Heusler Co2MnGa [Fm-3m] by DFT (PBE) => cell volume 186.7 Å³, number of atoms in the cell 16, volume per atom 11.67 Å³
Ag4In3 [No. 139] by DFT (r2SCAN) => unit cell volume (Z = 2) 280.6 Å³
stannic sulfide [No. 227] by PET-OMat-S+D3(BJ) (machine-learned potential) => cell volume V (Z = 16) 1104 Å³
SnGeS2Te2 [No. 6] by DFT (LDA) => volume of the unit cell 145.6 Å³, number of formula units Z 1
Nb2CN [No. 166] by DFT (PBEsol) => unit cell volume (hexagonal axes) 516.4 Å³, number of formula units Z 12
rock-salt sodium fluoride [No. 225] by DFT (LDA) => unit cell volume 92.02 Å³, number of atoms in the cell 8
LaTi2InC [P4/mmm] by DFT (PBEsol) => unit cell volume 95.81 Å³, number of formula units Z 1
BaSrZrS4 [I4mm] by hybrid DFT (HSE06) => volume of the conventional unit cell 377.2 Å³, number of formula units Z 2
BaPt2Al2 [No. 139] by DFT (r2SCAN) => cell volume (Z = 2) 216.6 Å³, volume per atom 21.66 Å³
Nb4As3Te2 [No. 160] by optB86b-vdW => volume of the unit cell (hexagonal axes, Z = 3) 550.0 Å³
Ba3SrNi4O8 [No. 44] by DFT (r2SCAN) => cell volume (32 atoms) 488.8 Å³
MgZn3O4 [P-4m2] by SevenNet-l3i5 (machine-learned potential) => conventional cell volume 98.78 Å³, number of formula units Z 1, volume per atom 12.35 Å³